DFT results

Within r2SCAN, hexagonal Al₃Cu₂PdZr₃ in P6̄2m is found to have a L* of 77, an a* (CIELAB colour) of 1, a color parameter b* of 0.00 and a metric chroma C*_ab of 1.